Calculated properties

When Sr3CdFe2O6 (No. 12) is calculated with GGA-PBEsol (remark: another spin order may be lower), the magnetic moment is 6.64 μB/formula unit. When BaZrO3 (I4/mcm) is calculated with r²SCAN, the magnetic moment is 0.00 μB/formula unit. We ran r²SCAN on La2ZnSnO6 (No. 14) and found that its magnetic moment is 0.00 μB/formula unit. We ran r2SCAN+U on Ca2MnO3 (No. 164) and found that its magnetic moment is 0.00 μB/formula unit. We ran GGA-PBE on MgAu2Al (Fm-3m) and found that its magnetic moment is 0.00 μB/formula unit. We ran r2SCAN+rVV10 on KMn2InTe4 (I-42m) and found that its magnetic moment is 0.00 μB/formula unit. We ran r2SCAN+U on CrVO4-type InVO4 and found that its magnetic moment is 0.00 μB/formula unit. When Cs3RbLi3Te3 (No. 129) is calculated with GGA-PBEsol, the magnetic moment is 0.00 μB/formula unit. We ran r2SCAN+rVV10 on TlCoF6 (No. 148) (remark: another spin order may be lower) and found that its magnetic moment is 4.0 μB/formula unit. When LiErS2 (No. 166) is calculated with TASK (remark: other calculations of this phase find no net moment), the magnetic moment is 3.0 μB/formula unit. We ran r2SCAN+D4 on Ag2S (C2/c) and found that its magnetic moment is 0.00 μB/formula unit. When MnFe5Pt2 (No. 47) is calculated with GGA-PBEsol (remark: another spin order may be lower), the magnetic moment is 17.04 μB/formula unit.